- Sc5HfZn4 (No. 123): r2SCAN unscreened Drude plasma energy 3.40 eV, lowest unscreened intraband plasma energy over electric-field directions 1.95 eV, position of the lowest plasmon resonance 13.93 eV, solar absorptance at zero transmittance 46 %, luminous transmittance of a 10 nm thick film 30 %, spectral extent of optical hyperbolicity 0.00 eV
- ordered BaZn2Ga0.5Al1.5 (No. 115): r2SCAN unscreened Drude plasma energy 5.24 eV, lowest unscreened intraband plasma energy over electric-field directions 4.53 eV, position of the lowest plasmon resonance 11.21 eV, quasi-static Q_LSPR (−ε1/ε2) at 633 nm 0.21, solar absorptance at zero transmittance 39 %, luminous transmittance of a 10 nm thick film 26 %
- Sr4NiFe3O12 (Im-3m): r²SCAN+U unscreened Drude plasma energy 3.28 eV, position of the lowest plasmon resonance 4.32 eV, above-plasmon transparency window width 0.00 eV, solar absorptance at zero transmittance 62 %, luminous transmittance of a 10 nm thick film 59 %, absorptive part ε2 of the interband dielectric function averaged from 800 to 2500 nm 7.2
- NaSr2 (No. 139): r2SCAN unscreened Drude plasma energy 3.73 eV, quasi-static Q_LSPR (−ε1/ε2) at 633 nm 2.4, solar absorptance at zero transmittance 22 %, luminous transmittance of a 10 nm thick film 69 %, spectral extent of optical hyperbolicity 0.00 eV
- La2Pt3GaAl4 (No. 115): r2SCAN unscreened Drude plasma energy 4.24 eV, lowest unscreened intraband plasma energy over electric-field directions 2.51 eV, position of the lowest plasmon resonance 14.15 eV, quasi-static Q_LSPR (−ε1/ε2) at 633 nm 0.58, solar absorptance at zero transmittance 39 %, luminous transmittance of a 10 nm thick film 33 %
- Zr2SnN (No. 194): r2SCAN unscreened Drude plasma energy 5.41 eV, lowest unscreened intraband plasma energy over electric-field directions 3.48 eV, position of the lowest plasmon resonance 14.70 eV, solar absorptance at zero transmittance 39 %, luminous transmittance of a 10 nm thick film 22 %, spectral extent of optical hyperbolicity 0.00 eV
- NbSiP (No. 139): r2SCAN unscreened Drude plasma energy 3.63 eV, lowest unscreened intraband plasma energy over electric-field directions 3.33 eV, position of the lowest plasmon resonance 20.14 eV, solar absorptance at zero transmittance 49 %, luminous transmittance of a 10 nm thick film 28 %, spectral extent of optical hyperbolicity 0.00 eV
- nickel monoboride (No. 62): r2SCAN unscreened Drude plasma energy 4.72 eV, lowest unscreened intraband plasma energy over electric-field directions 4.27 eV, position of the lowest plasmon resonance 9.84 eV, solar absorptance at zero transmittance 44 %, luminous transmittance of a 10 nm thick film 27 %, spectral extent of optical hyperbolicity 0.00 eV
- Y3Pd2Sn4 (No. 12): r2SCAN unscreened Drude plasma energy 3.16 eV, lowest unscreened intraband plasma energy over electric-field directions 2.69 eV, position of the lowest plasmon resonance 13.26 eV, solar absorptance at zero transmittance 49 %, luminous transmittance of a 10 nm thick film 27 %, spectral extent of optical hyperbolicity 0.00 eV
- LaCuAl (No. 62): r2SCAN unscreened Drude plasma energy 3.49 eV, lowest unscreened intraband plasma energy over electric-field directions 2.62 eV, position of the lowest plasmon resonance 12.95 eV, solar absorptance at zero transmittance 40 %, luminous transmittance of a 10 nm thick film 18 %, spectral extent of optical hyperbolicity 0.00 eV
- Y8CuTe4Se3 (No. 166): r²SCAN+rVV10 unscreened Drude plasma energy 2.56 eV, lowest unscreened intraband plasma energy over electric-field directions 2.34 eV, position of the lowest plasmon resonance 15.93 eV, quasi-static Q_LSPR (−ε1/ε2) at 633 nm 0.05, solar absorptance at zero transmittance 56 %, luminous transmittance of a 10 nm thick film 63 %
- YPtCu (No. 63): r2SCAN unscreened Drude plasma energy 3.93 eV, lowest unscreened intraband plasma energy over electric-field directions 3.12 eV, position of the lowest plasmon resonance 12.32 eV, quasi-static Q_LSPR (−ε1/ε2) at 633 nm 0.23, solar absorptance at zero transmittance 40 %, luminous transmittance of a 10 nm thick film 33 %
- Hf2ZrNiCu2Ga3 (Amm2): r2SCAN unscreened Drude plasma energy 2.72 eV, lowest unscreened intraband plasma energy over electric-field directions 1.93 eV, position of the lowest plasmon resonance 16.01 eV, solar absorptance at zero transmittance 45 %, luminous transmittance of a 10 nm thick film 23 %, spectral extent of optical hyperbolicity 0.00 eV
- BaCuMgSe3 (No. 63): r2SCAN unscreened Drude plasma energy 1.88 eV, lowest unscreened intraband plasma energy over electric-field directions 1.36 eV, position of the lowest plasmon resonance 1.37 eV, above-plasmon transparency window width 0.00 eV, solar absorptance at zero transmittance 75 %, luminous transmittance of a 10 nm thick film 92 %
- La4HfAs5 (No. 79): r²SCAN+rVV10 unscreened Drude plasma energy 2.79 eV, lowest unscreened intraband plasma energy over electric-field directions 2.73 eV, position of the lowest plasmon resonance 0.88 eV, above-plasmon transparency window width 0.00 eV, solar absorptance at zero transmittance 63 %, luminous transmittance of a 10 nm thick film 38 %
- MoCrIr6 (No. 187): r2SCAN unscreened Drude plasma energy 5.36 eV, lowest unscreened intraband plasma energy over electric-field directions 5.06 eV, solar absorptance at zero transmittance 35 %, luminous transmittance of a 10 nm thick film 9 %, spectral extent of optical hyperbolicity 0.00 eV, absorptive part ε2 of the interband dielectric function averaged from 800 to 2500 nm 48
- Ba2RhAuZn6 (Fm-3m): r2SCAN unscreened Drude plasma energy 2.62 eV, position of the lowest plasmon resonance 10.55 eV, solar absorptance at zero transmittance 55 %, luminous transmittance of a 10 nm thick film 25 %, absorptive part ε2 of the interband dielectric function averaged from 800 to 2500 nm 13
- Ti2RhIr (Cmmm): r2SCAN unscreened Drude plasma energy 5.60 eV, lowest unscreened intraband plasma energy over electric-field directions 5.14 eV, position of the lowest plasmon resonance 12.80 eV, solar absorptance at zero transmittance 42 %, luminous transmittance of a 10 nm thick film 19 %, spectral extent of optical hyperbolicity 0.00 eV
- CaSn4 (No. 63): r2SCAN unscreened Drude plasma energy 5.79 eV, lowest unscreened intraband plasma energy over electric-field directions 5.00 eV, position of the lowest plasmon resonance 13.11 eV, quasi-static Q_LSPR (−ε1/ε2) at 633 nm 1.1, solar absorptance at zero transmittance 22 %, luminous transmittance of a 10 nm thick film 19 %
- Ag3TeS (No. 148): r2SCAN unscreened Drude plasma energy 1.85 eV, lowest unscreened intraband plasma energy over electric-field directions 1.67 eV, position of the lowest plasmon resonance 12.66 eV, solar absorptance at zero transmittance 63 %, luminous transmittance of a 10 nm thick film 48 %, spectral extent of optical hyperbolicity 0.00 eV
- Ta2NbMo2 (No. 12): r2SCAN unscreened Drude plasma energy 5.76 eV, lowest unscreened intraband plasma energy over electric-field directions 5.58 eV, position of the lowest plasmon resonance 10.54 eV, quasi-static Q_LSPR (−ε1/ε2) at 633 nm 0.07, solar absorptance at zero transmittance 34 %, luminous transmittance of a 10 nm thick film 19 %
- Ti2PtCu3 (No. 70): r2SCAN unscreened Drude plasma energy 2.28 eV, lowest unscreened intraband plasma energy over electric-field directions 1.85 eV, position of the lowest plasmon resonance 13.08 eV, solar absorptance at zero transmittance 44 %, luminous transmittance of a 10 nm thick film 22 %, spectral extent of optical hyperbolicity 0.00 eV
- Y2Pt4AuSi3 (No. 115): r2SCAN unscreened Drude plasma energy 4.52 eV, lowest unscreened intraband plasma energy over electric-field directions 3.58 eV, position of the lowest plasmon resonance 16.88 eV, quasi-static Q_LSPR (−ε1/ε2) at 633 nm 0.51, solar absorptance at zero transmittance 41 %, luminous transmittance of a 10 nm thick film 43 %
- Mg5Pt4Zn4 (No. 87): r2SCAN unscreened Drude plasma energy 5.17 eV, lowest unscreened intraband plasma energy over electric-field directions 4.71 eV, position of the lowest plasmon resonance 8.80 eV, quasi-static Q_LSPR (−ε1/ε2) at 633 nm 0.92, solar absorptance at zero transmittance 27 %, luminous transmittance of a 10 nm thick film 28 %